First-principles data

ordered Zr₀.₇₅Ti₀.₂₅Sb₀.₅As₀.₅ [P3m1, no. 156] by DFT (r2SCAN) => formation energy relative to the convex hull 6 meV per atom, cohesive energy 5.13 eV atom⁻¹, N(E_F) 0.32 per eV per atom, Sommerfeld constant without mass enhancement 1.50 mJ/(mol K²), mass density 6.88 g/cm³, E_form (SOC) -1.061 eV atom⁻¹